Simulation summary

ZnHfN (space group P4/nmm); r2SCAN; magnetic moment per formula unit: 0.00 μB
La3BiO6 (space group P21/m); r2SCAN; magnetic moment: 0.00 μB per formula unit
V3CoP4O16 (space group Pm); r2SCAN; total magnetic moment: 0.00 μB/formula unit
Mn5H2F8 (space group P4_2/mnm); r²SCAN+U (remark: the magnetic order is undecided); magnetic moment: 0.00 μB per formula unit
MnFeGe (space group Pmmn); SCAN+rVV10 (remark: other calculations of this phase find no net moment); total magnetic moment per formula unit: 5.24 μB
LaZnSbO (space group P4/nmm); r²SCAN+rVV10; total magnetic moment: 0.00 μB per formula unit
zavaritskite (BiOF) (space group P4/nmm); r2SCAN; total magnetic moment per formula unit: 0.00 μB
GdTeF (space group P4/nmm); r²SCAN+SOC (remark: another spin order may be lower); total spin moment per formula unit: 6.98 μB
rhombohedral double perovskite La2MnNiO6; mBEEF; magnetic moment: 5.0 μB per formula unit
InTiTaO6 (space group P2_1/c); r2SCAN; magnetic moment: 0.00 μB/formula unit
Cu2InBS4 (space group I-4); HSE06; magnetic moment: 0.00 μB/formula unit
Eu3S4 (europium(II,III) sulfide) (space group I-43d); optB88-vdW; total magnetic moment: 19.00 μB per formula unit